First-principles data

Formula & Symmetry & System & Theory & Remark & Defect formation energy E^f for a mid-gap Fermi level [eV] \\
\hline
CdGaSbSe & No. 160 & Se$_{Sb}$ defect, defect formation energy minimized over growth conditions & r2SCAN+rVV10 with HSE06 band edges & - & 0.55 \\
Ba2Ge2Te5 & Pna21 & I on Te's site, site 4a at 0.08 0.7 0.55, in the growth that favours it most & r2SCAN+rVV10 with HSE06 band edges & - & 0.48 \\
Ca5Sn2As6 & Pbam & As vacancy, site 4h at 0.07 0.39 0.5, in the growth that favours it most & r2SCAN+rVV10 with HSE06 band edges & further charges may be stable & 0.32 \\
KTP-type KSnO(PO$_{4}$) & - & Pr$_{K}$ defect, 4a (0.13, 0.78, 0.26), allowed μ$_{i}$ giving the lowest defect ΔH$_{f}$ & r2SCAN with HSE06 band edges & further charges may be stable & 1.01 \\
calcium dioxide & No. 15 & N$_{O}$ defect, in equilibrium with the competing phases the host would decompose into & r2SCAN with HSE06 band edges & - & 4.73 \\
gallium monoarsenide & - & Au$_{i}$ defect, defect formation energy minimized over growth conditions & r2SCAN with HSE06 band edges & - & 2.54 \\
BaP$_{8}$ & No. 2 & Si$_{P}$ defect, 2i site at (0.1, 0.73, 0.96), under the growth conditions most favorable for the defect & r2SCAN with HSE06 band edges & - & 1.02 \\
CdZnTe$_{2}$ & No. 115 & H$_{i}$ defect, defect formation energy minimized over growth conditions & r2SCAN+rVV10 with HSE06 band edges & - & 2.10 \\
strontium dialuminate & No. 15 & V$_{Sr}$ defect, defect formation energy minimized over growth conditions & r2SCAN with HSE06 band edges & further charges may be stable & 2.34 \\
Ba2ZnSb2 & Ibam & Zn vacancy, in the growth that favours it most & r2SCAN+rVV10 with HSE06 band edges & - & 0.30 \\
MgZnS$_{2}$ & No. 26 & Nd$_{Zn}$ defect, defect formation energy minimized over growth conditions & r2SCAN with HSE06 band edges & further charges may be stable & 0.99 \\
Bi3SbO7 & P-1 & Cl on O's site, site 2i at 0.47 0.38 0.18, in the growth that favours it most & r2SCAN with HSE06 band edges & - & 1.84 \\